Simulation summary

formula	symmetry	theory	result
C4In4Si	P6_3mc	SevenNet-l3i5 (machine-learned potential)	cell volume per atom 15.6 Å3/atom
Au6Ga2Al	C2/m	DFT-r2SCAN	Au 5d projected DOS at the Fermi level (states/eV per Au atom) 0.095; Ga 4s projected DOS at the Fermi level (states/eV per Ga atom) 0.14; Ga 4p projected DOS at the Fermi level (states/eV per Ga atom) 0.34; Al 3p projected DOS at the Fermi level (states/eV per Al atom) 0.35